Calculated properties

Q: What does PET-MAD-S 1.6 (machine-learned potential) give for Mg3ZnO4 [C2/m]?
A: The unit-cell volume is 150.0 Å³ and the number of formula units Z is 2.

Task: estimate the SevenNet-l3i5 (machine-learned potential) result for NbMo2Al12 [Cm].
Answer: cell volume 490.6 Å³, number of formula units Z 2 and volume per atom 16.35 Å³

Task: estimate the r²SCAN result for TiW2Au [P4/nmm].
Answer: cell volume V 129.2 Å³ and number of atoms in the cell 8

Task: estimate the r²SCAN result for TaRhSb [F-43m].
Answer: cell volume 235.8 Å³, number of atoms in the cell 12 and volume per atom 19.65 Å³

Task: estimate the SevenNet-l3i5 (machine-learned potential) result for Mg3LaPr2Ag3 [Amm2].
Answer: conventional cell volume (Z = 2) 470.3 Å³

Q: What does SevenNet-l3i5 (machine-learned potential) give for Sr2Pt3AuPb4 [P-4m2]?
A: The unit cell volume is 265.6 Å³ and the number of atoms in the cell is 10.

Task: estimate the r²SCAN result for SrGaO [P2/m].
Answer: conventional cell volume 244.1 Å³ and number of formula units Z 4

Task: estimate the r²SCAN result for V5Si3 [P63/mcm].
Answer: volume of the conventional unit cell (Z = 2) 209.9 Å³ and volume per atom 13.12 Å³

Q: What does PBE give for Sr2HfSnO6 [Fm-3m]?
A: The conventional cell volume (40 atoms) is 562.3 Å³ and the volume per atom is 14.06 Å³.

Q: What does HSE06 give for TaAl2 [Pmmn]?
A: The unit cell volume is 101.5 Å³ and the number of formula units Z is 2.

Q: What does PBEsol give for PdIn2 [I4/mcm]?
A: The cell volume V (12 atoms) is 240.2 Å³.

Task: estimate the PBEsol result for MgY3Rh3Zn2 [Amm2].
Answer: conventional cell volume (Z = 2) 339.1 Å³

Task: estimate the r²SCAN result for SrAu4Cd2 [I4/mmm].
Answer: volume of the unit cell 295.0 Å³ and number of formula units Z 2

Task: estimate the r²SCAN result for Zn2TiON2 [Cmc21].
Answer: conventional cell volume 290.6 Å³ and number of formula units Z 4

Task: estimate the PET-OMat-S (machine-learned potential) result for Ca4P2O [I4/mmm].
Answer: cell volume (14 atoms) 307.3 Å³

Q: What does r2SCAN+D3(BJ) give for PtAu2Hg [Cmm2]?
A: The unit-cell volume (Z = 2) is 138.9 Å³.